Computed values

Crystal	Space group	Method	Remark	Result
SnS2Cl2	P21/c	HSE06+D3	-	total spin moment per formula unit 0.00 μB
MgTi2VO6	R3	GGA-PBE	-	total spin moment per formula unit 0.00 μB
CuCo5	P-62m	r2SCAN+SOC	another spin order may be lower	total magnetic moment 8.77 μB/formula unit
Ba2InNiO5	Fmmm	PBE+U	another spin order may be lower	magnetic moment 1.00 μB per formula unit
Eu2Sn	P63/mmc	r2SCAN+rVV10	the magnetic order is undecided	net moment 14.03 μB/formula unit
Fe2CoPd	Cmmm	GGA-PBEsol	another spin order may be lower	magnetic moment per formula unit 7.43 μB
Cs2CuF4	Cmce	r²SCAN	the magnetic order is undecided	magnetic moment per formula unit 1.00 μB
CaCuO2	Cmcm	r2SCAN+U	-	total magnetic moment per formula unit 0.00 μB
EuY2Te4	R-3m	GGA-PBE	-	total spin moment per formula unit 7.0 μB
HCl	Cmc21	r2SCAN+rVV10	-	magnetic moment per formula unit 0.00 μB
La3TiO6	Cmc21	HSE	-	net magnetic moment 1.0 μB/formula unit
CaCuP2O7	P21/c	RPBE	in its own antiferromagnetic order	magnetic moment 0.00 μB/formula unit
NdPd4Sb12	Im-3	r²SCAN	4f moments left out	net magnetisation per formula unit 0.00 μB
Ag15CuNbP15N32	P1	r2SCANh	-	total spin moment 0.00 μB per formula unit
MgMo2O4	Fd-3m	HSE	-	magnetic moment 0.00 μB/formula unit
HfVS2Se2	P2/m	HSE06+D3(BJ)	another spin order may be lower	magnetic moment 1.01 μB per formula unit
Th2Mn6CoNiP24	R-3	r²SCAN	-	net magnetisation per formula unit 2.99 μB
magnesium chromite	Fd-3m	DSH	not the ground state	magnetic moment 6.00 μB/formula unit
ZrVP	P-62m	r²SCAN	-	magnetic moment 1.4 μB/formula unit
UZrC2	R-3m	DFT-LDA	-	total spin moment 0.00 μB/formula unit
RbNaCrO4	P-3	r²SCAN	-	net magnetic moment 0.00 μB per formula unit
spinel zinc aluminum selenide	-	r²SCAN	-	magnetic moment 0.00 μB/formula unit
MnFe2Co	Pmmm	PBE+D2	doubtful; another spin order may be lower	total spin moment 2.75 μB/formula unit
Ni2MoO6	P1	r2SCAN+U	the magnetic order is undecided	net moment per formula unit 2.00 μB